Crystal & Space group & Method & Remark & Total magnetic moment [μB/formula unit] \\
\hline
Zr7WB16 & #191 & DFT (LDA) & - & 0.00 \\
berlinite (aluminium phosphate) & - & DFT-r2SCAN & - & 0.00 \\
K2MnV2O7 & #113 & DFT-r2SCAN & other calculations of this phase find no net moment & 4.99 \\
Tl2VCS & #187 & BLYP & another spin order may be lower & 1.04 \\
CdSi7P2 & #119 & r2SCAN+rVV10 & - & 0.00 \\
PdFe & #221 & DFT-r2SCAN & not the ground state & 3.56 \\
VMoS2Se2 & #187 & r2SCAN+rVV10 & - & 0.97 \\
Co7Zn2 & #12 & DFT-r2SCAN & - & 12.36 \\
YThSb2Te2 & #99 & r2SCAN+rVV10 & - & 0.00 \\
MoPtCo & #11 & HSEsol & another spin order may be lower & 1.57 \\
LaPt2 & Cmmm & DFT-PBE & - & 0.00 \\
Ba5CAs2 & #88 & DFT-r2SCAN & the magnetic order is undecided & 0.26 \\
Y17Zr20N40 & R-3m & DFT-PBEsol & - & 0.00 \\
BaPdAsO6 & #149 & DFT-r2SCAN & - & 1.00 \\
Ca2TaMoO6 & #14 & r2SCAN+U & - & 0.00 \\
Rb2B2Se7 & #15 & r2SCAN+rVV10 & - & 0.00 \\
BaSrYNbO6 & #86 & DFT-r2SCAN & - & 0.00 \\
KGdO2 & R-3m & DFT-r2SCAN & other calculations of this phase find no net moment & 7.0 \\
FePtPdNi5 & P4/mmm & TM & another spin order may be lower & 6.78 \\
cerium hexaboride & #221 & DFT (LDA) & other calculations of this phase find no net moment & 0.53 \\
Sm2ZnAl & Cmmm & DFT-r2SCAN & another spin order may be lower & 11.85 \\
LiSrI3 & P3m1 & r2SCAN+rVV10 & - & 0.00 \\
Cs2Mn4Se5 & #87 & r2SCAN+rVV10 & - & 0.00 \\
KGe2VCl8 & P-1 & r2SCAN+U+rVV10 & - & 2.00 \\